First-principles data

r2SCAN gives Zr3ReAl3Si2 (P-62m, no. 189) a unit cell dimension a of 6.604 Å, a unit-cell parameter c of 4.110 Å, a density of 6.385 g/cm^3, a nearest-neighbor distance averaged over all atoms of 2.659 Å, a shortest Si–X distance (X in the first shell) of 2.579 Å and a longest center-to-vertex distance in the Si coordination polyhedron of 2.845 Å.

r2SCAN predicts that SrSc4Pd5 (P4/mmm, no. 123) has an imaginary part of the dielectric constant due to interband transitions at 3 eV of 5.2 and an imaginary part of the dielectric constant due to interband transitions at 5 eV of 12.

HSE06 predicts that holes in ErZnAsO (P4/nmm) has a S at carrier concentration 1e+18 cm⁻³ and T = 300 K of 607 μV/K, a S at carrier concentration 1e+19 cm⁻³ and T = 300 K of 409 μV/K, a S at carrier concentration 1e+20 cm⁻³ and T = 300 K of 216 μV/K and a S at carrier concentration 1e+21 cm⁻³ and T = 300 K of 64 μV/K.

PBEsol gives neutral antisite Rb on the K sublattice in K₂RbH₂F (I4/mmm) (30-atom host supercell, chemical potentials taken from the elemental phases) an energy of formation of 0.09 eV.

r2SCAN gives HfMoSb4 (Cm, no. 8) an imaginary part of the dielectric constant due to interband transitions at 0.5 eV of 27, an imaginary part of the dielectric constant due to interband transitions at 0.75 eV of 20, an imaginary part of the dielectric constant due to interband transitions at 1 eV of 18, an imaginary part of the dielectric constant due to interband transitions at 1.25 eV of 20, an imaginary part of the dielectric constant due to interband transitions at 1.5 eV of 22 and an imaginary part of the dielectric constant due to interband transitions at 2 eV of 25.

r2SCAN gives the Ni3Nb–a-Al2O3 interface (remark: a learned potential made the glass; this method failed a lab check: effective work function on HfO₂) an effective work function of the metal on the dielectric of 4.379 eV.

PBEsol gives Ir2In3 (P-3m1) a basal-plane ρλ of 8.891 10⁻¹⁶ Ω m², a ρ0 × λ (∥ c) of 16.19 10⁻¹⁶ Ω m², an isotropic Poisson ratio (VRH) of 0.340, a longitudinal acoustic velocity (polycrystalline average) of 4.205 km s⁻¹, a vt (polycrystal) of 2.072 km s⁻¹ and a Debye temperature from elastic constants of 258.7 K.

r2SCAN gives MgCuAs (Pnma, no. 62) a 11 component of the elastic stiffness tensor in Voigt notation of 165 GPa, a 12 component of the elastic stiffness tensor in Voigt notation of 34.7 GPa, a 13 component of the elastic stiffness tensor in Voigt notation of 54.9 GPa, a 22 component of the elastic stiffness tensor in Voigt notation of 159 GPa, a 23 component of the elastic stiffness tensor in Voigt notation of 62.7 GPa and a 33 component of the elastic stiffness tensor in Voigt notation of 154 GPa.

r2SCAN predicts that MgPd4Ga3 (R-3m, no. 166) has an electric field gradient Vzz at Mg of -0.03 ×10²¹ V/m².

r2SCAN predicts that Ti2Ir5ZnB2 (P4/mbm, no. 127) has a largest sphere-integrated spin magnetic moment of 0.34 μB and an energy of the most stable non-altermagnetic spin configuration with respect to the most stable altermagnetic one of -3.6 meV per magnetic atom.

PBEsol predicts that Ga3AlN2P2 (Cm, no. 8) (uniaxially strained by -0.75% along [010]) (remark: without LO-TO splitting) has a highest optical phonon frequency at Γ of 558 cm-1.

HSE06 predicts that Al3BC (P63/mmc) has a density of 2.76 g/cm^3.

PBEsol predicts that MgLu2TiO6 (R-3, no. 148) has a bulk elastic modulus of 124 GPa.

r2SCAN+U predicts that SrLaMnTaO6(010) surface (Pc, no. 7) (O-terminated, with O and SrO beneath) has a sphere-integrated magnetic moment of the topmost manganese atoms of 4.01 μB.

PET-OMAD-S (machine-learned potential) predicts that Ir2PtAl4 (R-3m, no. 166) has a ΔHf of -0.87 eV per atom.

r2SCAN gives BaScZn4 (P6/mmm) an imaginary part of the dielectric constant due to interband transitions at 0.5 eV of 38, an imaginary part of the dielectric constant due to interband transitions at 0.75 eV of 46, an imaginary part of the dielectric constant due to interband transitions at 1 eV of 33, an imaginary part of the dielectric constant due to interband transitions at 1.25 eV of 21, an imaginary part of the dielectric constant due to interband transitions at 1.5 eV of 17 and an imaginary part of the dielectric constant due to interband transitions at 2 eV of 13.